Computed values

Ta2PdSe2S4 (space group C2/m)
functional: r²SCAN+rVV10
states at Fermi level with spin-orbit coupling: 0.15 per eV per atom

ordered Mg0.5Zn0.5HfRh2 (space group R-3m)
functional: DFT-r2SCAN
elastic constant (C11): 295 GPa
elastic constant (C12): 132 GPa
elastic constant (C13): 127 GPa
elastic constant (C33): 298 GPa
elastic constant (C44): 76.4 GPa
elastic constant (C14): -6.9 GPa

Co3Ir (space group Pmmm)
functional: DFT-r2SCAN
nearest neighbours (Co–Co): 2.45 Å
nearest neighbours (Co–Ir): 2.58 Å

trigonal potassium hexafluorogermanate, K-site vacancy
functional: r²SCAN with HSE06 band edges
remark: further charges may be stable
zero phonon line (electron capture at charge 0): 6.21 eV
relaxation energy (electron capture at charge 0): 2.45 eV
mean phonon energy (electron capture at charge 0): 36 meV
lower bound on the Huang Rhys factor (electron capture at charge 0): 68.4
classical barrier to nonradiative capture (electron capture at charge 0): 1.44 eV
emission peak if radiative (electron capture at charge 0): 3.76 eV

La3Pd2CuIn3 (space group P-62m)
functional: DFT-r2SCAN
superconducting gap: 0.053 meV
London penetration depth: 72 nm
coherence length: 1200 nm
Sommerfeld coefficient with phonon enhancement: 17 mJ/(K² mol of formula units)
states of both spins at Fermi level: 0.57 per eV per atom
plasma energy: 3.3 eV

Sr2CaPtO6 (space group P2_1/c), temperature: 300 K
functional: DFT-r2SCAN
frequency below which heat is carried in 100 nm grains (50%): 57 cm-1
frequency below which heat is carried in 100 nm grains (90%): 147 cm-1

LaSiBO5 stillwellite (space group P3_1)
functional: DFT-r2SCAN
mean Bader charge (La): 2.30 e
mean Bader charge (Si): 3.31 e
mean Bader charge (B): 2.44 e
mean Bader charge (O): -1.61 e

TbNiC2 (space group Amm2)
functional: DFT-r2SCAN
wavelength (dip in reflectance): 440 nm
reflectance (dip in reflectance): 33 %

BaSi6ON8 (space group Imm2), N on Si's site, site 8e at 0.2 0.34 0.97
functional: DFT-HSE06
remark: further charges may be stable
transition level above valence band (-2/-3): 3.93 eV
transition level below conduction band (-2/-3): 1.70 eV

Ag2Pd(SO4)2 (space group P-1)
functional: DFT-r2SCAN
electron density of states mass: 10 m_e
effective density of conduction states at 300 K: 8.1e+20 per cm³
distance to the next conduction band: 2.04 eV
hole mass: 4.4 m_e
hole density of states mass: 7.5 m_e
effective density of valence states at 300 K: 5.1e+20 per cm³

defect chalcopyrite mercury indium selenide, valence-band holes
functional: r²SCAN+SOC
remark: The undoped crystal's own electrons and holes change the coefficient by 10 μV/K or more up to 10¹⁸ per cm³ at 900 K, and the second set's often at heavier doping and lower temperature too. Those values hang on the gap, and on giving electrons and holes the same relaxation time. r2SCAN usually makes a gap too narrow. HSE06 gives these bands a gap of 1.33 eV
highest power factor over relaxation time (300 K): 8.3 ×10¹⁰ W/(m K² s)
highest power factor over relaxation time (600 K): 27 ×10¹⁰ W/(m K² s)
highest power factor over relaxation time (900 K): 47 ×10¹⁰ W/(m K² s)

TiNi2Ga (space group P4/mmm), (110) surface plane, film thickness 8.5 Å
functional: HSE12+SOC
calculated band gap: 0.00 eV

SnHgSe2, 2D form
functional: DFT-r2SCAN
mean in-plane Young's modulus of the sheet: 26.61 N/m

CsRb2LaCl6 (space group R3)
functional: r²SCAN+rVV10 shifted to the HSE06 gap
refractive index at long wavelengths: 1.56
electronic permittivity: 2.43
refractive index at 589 nm: 1.58
birefringence at long wavelengths: 0.007
birefringence at 589 nm: 0.007
Abbe number: 47

KCa2Br5 (space group Immm)
functional: r²SCAN+rVV10
mean electron mass: 0.40 m_e

Ac4AsPH4Br2 (space group C2/m)
functional: DFT-r2SCAN
mean electron mass: 0.38 m_e